## Ca2N2Cl (space group C2/c, #15)
PET-MAD-S 1.6 (machine-learned potential) results
conventional cell volume (20 atoms): 341.1 Å³
volume per atom: 17.05 Å³

## AlPS4 (space group I-4, #82)
OFR2 results
conventional cell volume (12 atoms): 263.9 Å³
volume per atom: 21.99 Å³

## Zr5Ru4Cu (space group P4/mmm, #123)
DFT-r2SCAN results
conventional cell volume: 173.2 Å³
number of formula units Z: 1
volume per atom: 17.32 Å³

## BAlP2 (space group P-4m2)
DFT-PBE results
conventional cell volume: 64.26 Å³
number of atoms in the cell: 4